{"formula": "Pt3Ga deposited on SiGe(110)", "xc": "r²SCAN", "interface energy E_int [J/m²]": -0.80}
{"formula": "Ni3Si2O5(OH)4", "sg": "P31m", "xc": "r²SCAN+U+rVV10", "magnetic moment per atom [μ_B/atom]": 0.33}
{"formula": "YbCu2Si2", "sg": "I4/mmm", "xc": "r²SCAN", "elastic tensor component C11 [GPa]": 203, "elastic tensor component C12 [GPa]": 37.3, "elastic tensor component C13 [GPa]": 79.3, "elastic tensor component C33 [GPa]": 204, "elastic tensor component C44 [GPa]": 77.1, "elastic tensor component C66 [GPa]": 55.0}
{"formula": "titanium platinum silicide TiPtSi", "sg": "#216", "xc": "r²SCAN", "theoretical min. direct gap [eV]": 2.06, "theoretical Eg^SOC [eV]": 0.94}
{"formula": "ordered Cd0.25Zn0.75Se", "sg": "#215", "xc": "r²SCAN", "electron Fröhlich parameter αe": 0.390, "polaron binding energy E_pol (electron) [meV]": 11, "electron effective mass including polaronic renormalisation [m₀]": 0.13, "hole–LO-phonon Fröhlich coupling αh": 0.958, "hole polaron stabilization energy [meV]": 28, "polaron-renormalized hole effective mass [m₀]": 0.96}
{"formula": "aluminum molybdenum selenide Al2MoSe4", "sg": "#12", "xc": "r²SCAN+rVV10", "remark": "the magnetic order is undecided", "magnetic moment per atom [μ_B/atom]": 0.01}
{"formula": "zirconium aluminum germanide Zr4AlGe", "sg": "#97", "xc": "GGA-PBEsol", "logarithmic average phonon frequency ω_log [meV]": 16.8, "London penetration depth λL in the clean limit [nm]": 67, "ξ0 (clean limit) [nm]": 1496, "twice the first moment of the Eliashberg function α²F(ω) [meV²]": 142}
{"formula": "C13H13ClN2O2", "sg": "#4", "xc": "r²SCAN+rVV10", "E_above_hull [meV per atom]": 191, "cohesive energy per atom [eV per atom]": 4.97, "density ρ [g/cm3]": 1.50}